DFT results

r2SCAN+U run on NaCaFeF6 (P312) (remark: the magnetic order is undecided) finished: maximum local magnetic moment = 4.11 μ_B, spontaneous magnetization = 0.00 T, min(E_non-FM) − EFM = -0.4 meV per magnetic atom
DFT (r2SCAN) run on Ca5La4Pd6 (R3) finished: mean atomic volume = 27.1 A^3/atom